Computed values

lanthanum manganese aluminum sulfide La2MnAlS6 (P21/c); DFT (r2SCAN); rigidity modulus: 34.9 GPa; modulus of elasticity: 89.8 GPa; Poisson's ratio σ: 0.29; theoretical density: 4.34 g cm⁻³; hydrostatic bulk modulus: 68.7 GPa; AU: 0.47
Ti8SiGeC4S2 (Imm2), at 4 GPa; vdW-DF3-opt2; density of states within about 0.4 eV of the Fermi energy: 0.365 states/eV per atom